Calculated properties

compound; space group; case; method; remark; result
orthorhombic CoIrO4; Cmmm; -; r²SCAN+U; -; density of states at the Fermi energy including spin-orbit interaction 0.27 per eV per atom
orthorhombic Y3ReB7; Cmcm; -; DFT-r2SCAN; -; "mean Bader basin volume V_Bader of Y 13.7 Å^3; mean Bader basin volume V_Bader of Re 15.1 Å^3; mean Bader basin volume V_Bader of B 10.7 Å^3"
trigonal GaSnO3; P-31m; -; SevenNet-0 (machine-learned potential); -; "single-crystal elastic constant C44 6.39 GPa; ν_VRH 0.378; longitudinal sound velocity vl (polycrystalline) 4.757 km/s; shear sound speed (polycrystalline) 2.105 km/s; ΘD (elastic) 284.7 K"
monoclinic Li4SeO5; C2/c; Tm at the Li position, 8f site at (0.11, 0.17, 0.44); DFT-HSE06; "further charges may be stable; 4f levels left out"; "(+2/0) charge transition level above the VBM 2.61 eV; (+2/0) charge transition level below the CBM 2.20 eV"
orthorhombic LaNi4Ir; Cmmm; -; DFT-r2SCAN; -; "elastic stiffness constant C44 77.2 GPa; elastic stiffness constant C55 74.9 GPa; elastic stiffness constant C66 66.4 GPa"
tetragonal Cu12GaSi3; P4/mmm; -; DFT-r2SCAN; -; bulk modulus B 160 GPa
tetragonal Ni4CuAl3; P4/mmm; -; linear response in r²SCAN; -; electron-phonon coupling constant λ 0.24
dittmarite-type NH4CoPO4·H2O(100) slab; -; outermost layer O, subsurface 2 H, from the bulk band edges; r²SCAN+U+rVV10; -; surface IP 6.12 eV